La-Sc-Sn compound La3ScSn12 [P4/mmm, No. 123] / DFT-r2SCAN / elastic stiffness constant C11: 78.9 GPa / elastic stiffness constant C12: 51.1 GPa / elastic stiffness constant C13: 50.8 GPa / elastic stiffness constant C33: 80.1 GPa / elastic stiffness constant C44: 32.0 GPa / elastic stiffness constant C66: 31.9 GPa
cesium rubidium gold chloride (CsRbAuCl) [F-43m, No. 216] / WC / theoretical minimum vertical band gap: 3.361 eV
a-Ge12S20.1Sb22Se32.9Si13 / DFT-HSE06 (remark: a learned potential made the glass) / theoretical band gap excluding tail states: 2.114 eV
Sr3Zn4Ga2 [C2/m] / DFT-r2SCAN / hyperbolic spectral bandwidth Δ(ħω): 0.00 eV / mean imaginary dielectric constant ε₂ due to interband transitions at wavelengths of 800 to 2500 nm: 39
Ta-W-Mo compound TaW4Mo4, (100)-oriented film, about 10 Å thick (on the ordered crystal's own axes) / DFT-r2SCAN / electronic DOS in a window of about ±0.2 eV centered on the Fermi energy: 0.728 states/eV per atom
bixbyite In2O3 [Ia-3], Mg on In's site next to a vacancy of In / DFT-HSE06 / pair binding energy for Mg_In^- + v_In^0 -> (Mg_In–v_In)^- (positive = bound): 0.38 eV / pair binding energy for Mg_In^- + v_In^2- -> (Mg_In–v_In)^3- (positive = bound): -0.23 eV
GeAs2O4 [P21/c, No. 14], arsenic self-interstitial (As_i) / DD-RSH-CAM / (3+/2+) charge transition level above the VBM: 1.26 eV / (3+/2+) charge transition level below the CBM: 3.74 eV / (0/−) charge transition level above the VBM: 2.31 eV / (0/−) charge transition level below the CBM: 2.69 eV / (−/3−) charge transition level above the VBM: 3.35 eV / (−/3−) charge transition level below the CBM: 1.65 eV
SnSb2Te4 [R-3m, No. 166] / DFT-HSE06 / theoretical band gap: 0.47 eV
Bi2EuO4Cl [P4/mmm, No. 123], at 600 K / DFT-r2SCAN / cubic-to-harmonic force ratio in percent at classical thermal displacements: 21 / percentage of the inverse lifetime of heat-carrying phonons due to four-phonon collisions: 15 / percentage of lattice thermal conductivity from wave-like tunnelling: 9
Ba2CuSi2O7 [C2/c] / r2SCAN and HSE06 (remark: has imaginary modes) / maximum polar-mode LO frequency ω_LO: 1048 cm^-1
AlSeCl [P-1] / MACE-MPA-0+D3(BJ) (machine-learned potential) / highest zone-center phonon frequency of the computed cell: 517.5 cm^-1
rubidium cobalt nickel sulfide (Rb2Co2NiS4) [Fmmm, No. 69], iron substituting for nickel (Fe_Ni), 1 in 4 / r2SCAN+rVV10 / total spin magnetic moment of the cell: 10 Bohr magnetons / largest atomic spin magnetic moment: 2.173 Bohr magnetons
Mn2F7 [P-1] / r2SCAN+U+rVV10 / elastic stiffness constant C24: 0.7 GPa / elastic stiffness constant C25: -1.9 GPa / elastic stiffness constant C26: -4.2 GPa / elastic stiffness constant C34: -1.4 GPa / elastic stiffness constant C35: 0.3 GPa / elastic stiffness constant C36: 1.6 GPa
MnLa6Ge2S14 [P3, No. 143], neutral missing manganese atom (v_Mn), Mn-rich / DFT-r2SCAN / formation enthalpy: 2.97 eV
Co-Pt-Ni compound Co2PtNi [Pmmm, No. 47] / DFT-PBEsol / electronic DOS in a window of about ±0.2 eV centered on the Fermi energy: 1.120 states/eV per atom / average Fermi velocity: 2.780 10⁵ m/s / spin polarization P close to the Fermi level: -70.40 % / modulus of rigidity (Hill average): 119.9 GPa / VRH-averaged elastic modulus E: 308.8 GPa / largest atomic spin magnetic moment: 1.737 Bohr magnetons
Nb-Pd compound NbPd2, (010)-oriented film, about 10 Å thick, with Ni for the outermost Pd / DFT-HSE06 / electronic DOS in a window of about ±0.2 eV centered on the Fermi energy: 0.557 states/eV per atom
Cs4V2O3S4 [Pnma] / r2SCAN+rVV10 / vanadium electric field gradient (V_zz): -2.94 ×10²¹ V/m² / η of the EFG at V: 0.12 / size of the V NMR quadrupolar coupling C_Q: 3.70 MHz / V NQR frequency ν_NQR (highest line): 0.792 MHz
Ca-Ir-Pd-Sn compound Ca2IrPd3Sn4 [P-4m2, No. 115] / DFT-r2SCAN / n(Sn 5p) per atom summed over filled states: 3.0 / centroid of the occupied Sn 5p PDOS (E_F = 0): -3.20 eV
KNb3O8 [Cmcm] / LAK / formation energy per atom: -2.94 eV per atom
Sc6SiTe3S2 [C2/m, No. 12] / DFT-r2SCAN / formation energy per atom: -1.52 eV per atom
Ga3AsSe3 [Cm, No. 8] / r2SCAN+rVV10 / compression modulus: 47 GPa
C10H10O4S2 [P-1, No. 2] / r2SCAN+rVV10 / formation energy per atom: -0.35 eV per atom
Ba2LuInSe5 [Cmc21] / r2SCAN+rVV10 / E_above_hull: 0.0 meV per atom / cohesive energy (E_coh): 4.70 eV per atom / density: 6.04 g/cm³
Ca-Pd-Cu compound Ca2Pd3Cu [R-3m, No. 166] / r2SCAN+rVV10 / compression modulus: 102 GPa